Computed values

[r²SCAN] lithium nickel silicide Li2NiSi3 (space group R-3m, #166): unit cell volume (hexagonal axes) = 242.1 Å³, number of atoms in the cell = 18
[r2SCAN+rVV10] orthorhombic Ca2Si: volume of the conventional unit cell = 326.9 Å³, number of atoms in the cell = 12